Calculated properties

Formula & Symmetry & Theory & Result \\
\hline
BaRu$_{2}$O$_{8}$ & Fddd, No. 70 & r²SCAN & cell volume (88 atoms) 1390 Å³ \\
Na$_{2}$InI$_{3}$ & Immm, No. 71 & SCAN & conventional cell volume 440.1 Å³; number of formula units Z 2 \\
TiVFeCo & F$\bar{4}$3m, No. 216 & MACE-MPA-0 (machine-learned potential) & unit cell volume 199.6 Å³; number of atoms in the cell 16 \\
antiperovskite Fe$_{2}$Ni$_{2}$N & P4/mmm, No. 123 & r²SCAN & cell volume V 52.55 Å³; number of atoms in the cell 5 \\
AgAuIn$_{4}$ & P4/mmm, No. 123 & r²SCAN & conventional cell volume 143.2 Å³; number of atoms in the cell 6 \\
TaGa & P21/m & HSE06 & cell volume 64.93 Å³; number of atoms in the cell 4 \\
La3Y3Zn3AlTl2 & Imm2 & r²SCAN & unit cell volume 638.2 Å³; number of formula units Z 2; volume per atom 26.59 Å³ \\
Ta2Pt2S6TeSe & Cm & r²SCAN & unit cell volume 513.4 Å³; number of atoms in the cell 24 \\
Al$_{8}$Sn & I4/mmm, No. 139 & PBEsol+D3(BJ) & unit cell volume 301.7 Å³; number of formula units Z 2 \\
Ca2ZnAl3 & R-3m & r²SCAN & cell volume V (hexagonal axes, Z = 3) 372.8 Å³ \\
LaPd$_{4}$Ag & F$\bar{4}$3m, No. 216 & PBEsol & unit cell volume (24 atoms) 427.5 Å³ \\
In$_{2}$Ge$_{2}$Te & I4$_{1}$/amd, No. 141 & r2SCAN+rVV10 & cell volume 609.0 Å³; number of atoms in the cell 20 \\